{"formula": "CuHg₂NiO₄", "sg": "P2/c", "xc": "r²SCAN", "conventional cell volume [Å³]": 206.7, "number of formula units Z": 2, "volume per atom [Å³]": 12.92}
{"formula": "Sc₃ZrN", "sg": "Cm", "xc": "r²SCAN", "volume of the conventional unit cell (Z = 30) [Å³]": 2860, "volume per atom [Å³]": 19.07}